Q: What does r²SCAN give for Ta2Zn3Al3 [Pmmm]?
A: The convex hull distance ΔE_hull is 70 meV atom⁻¹, the cohesive energy is 4.10 eV/atom, the electronic density of states at the Fermi level N(E_F) is 0.31 per eV per atom, the unrenormalized Sommerfeld coefficient γ_0 is 5.84 mJ/(mol K²), the ρ is 8.80 g/cc and the DFT+SOC formation energy is -0.209 eV/atom.

Q: What does r²SCAN give for Ag1 Au3 Ge4 Sr2 [P4̄m2]?
A: The convex hull distance ΔE_hull is 17 meV atom⁻¹, the cohesive energy is 3.69 eV/atom, the electronic density of states at the Fermi level N(E_F) is 0.35 per eV per atom, the unrenormalized Sommerfeld coefficient γ_0 is 8.4 mJ/(mol K²), the ρ is 8.99 g/cc and the DFT+SOC formation energy is -0.486 eV/atom.